KAcS2 (R-3m); r2SCAN+rVV10; magnetic moment per atom: 0.0 μB/atom
LaCoNiAl₅ (Imm2, no. 44); r²SCAN; magnetic moment per atom: 0.0 μB/atom
SrVMnB₆ (Imm2, no. 44); r²SCAN; magnetic moment per atom: 0.0 μB/atom
ZrNi₅ (P6/mmm, no. 191); GGA-PBE; magnetic moment per atom: 0.2 μB/atom
Sr₃UO₆ (tristrontium uranate) (P2₁/c, no. 14); GGA-PBE; magnetic moment per atom: 0.0 μB/atom
KMgBrCl₂ (P4/mmm, no. 123); r²SCAN; magnetic moment per atom: 0.0 μB/atom
KSrBi (P4/nmm, no. 129); r2SCAN+rVV10; magnetic moment per atom: 0.0 μB/atom
CrHfN₂ (I4₁/amd, no. 141); r²SCAN; magnetic moment per atom: 0.7 μB/atom
4H-gallium selenide; r2SCAN+D4; magnetic moment per atom: 0.0 μB/atom
TeIBr (P2₁/m, no. 11); optB86b-vdW; magnetic moment per atom: 0.0 μB/atom
PaUTiO6 (Pc); r²SCAN; magnetic moment per atom: 0.3 μB/atom
Ba4AlSi3 (C2/m); r²SCAN; magnetic moment per atom: 0.0 μB/atom
L12 NbRu₃ (Pm3̄m, no. 221); GGA-PBE; magnetic moment per atom: 0.0 μB/atom
Li₃CuS₂ (P3m1, no. 156); r²SCAN; magnetic moment per atom: 0.0 μB/atom
tetragonal Sr₂CaWO₆; HSE06; magnetic moment per atom: 0.0 μB/atom
Y₅Co₂ (C2/c, no. 15); GGA-PBE; magnetic moment per atom: 0.0 μB/atom
Se₂S (P3m1, no. 156); rev-vdW-DF2; magnetic moment per atom: 0.0 μB/atom
ScTaIr₂ (P4₂/mmc, no. 131); GGA-PBE; magnetic moment per atom: 0.0 μB/atom
BaNi₂F₆ (Pnma, no. 62); r2SCAN+U; magnetic moment per atom: 0.0 μB/atom
BaPdS₂ (Cmcm, no. 63); r2SCAN+rVV10; magnetic moment per atom: 0.0 μB/atom
Na₂Ca₂N (P3̄m1, no. 164); r²SCAN; magnetic moment per atom: 0.0 μB/atom
Na₃ErCl₆ (P3̄c1, no. 165); r2SCAN+rVV10 (remark: 4f moments left out); magnetic moment per atom: 0.0 μB/atom
Mg₆CoO₈ (Fm3̄m, no. 225); r²SCAN (remark: the magnetic order is undecided); magnetic moment per atom: 0.0 μB/atom
NaLi₂AuO₂ (Pnnm, no. 58); r2SCANh; magnetic moment per atom: 0.0 μB/atom
Ba₂SrWO₆ (C2/m, no. 12); r²SCAN; magnetic moment per atom: 0.0 μB/atom
BaCo₂Ge₂O₇ (Cmcm, no. 63); r²SCAN; magnetic moment per atom: 0.0 μB/atom
BaGaSiH (P3m1, no. 156); r²SCAN; magnetic moment per atom: 0.0 μB/atom
Li2NiHfO4 (I-4m2); r²SCAN; magnetic moment per atom: 0.0 μB/atom
KIO₃ (potassium iodate) (P6₃, no. 173); r²SCAN; magnetic moment per atom: 0.0 μB/atom
HgBO₂ (C2, no. 5); HSE06; magnetic moment per atom: 0.0 μB/atom
CsLaCu₂Sb₂ (P3̄m1, no. 164); r²SCAN; magnetic moment per atom: 0.0 μB/atom
Cs₄Mn₃F₁₂ (P2/m, no. 10); r2SCAN+U (remark: the magnetic order is undecided); magnetic moment per atom: 0.2 μB/atom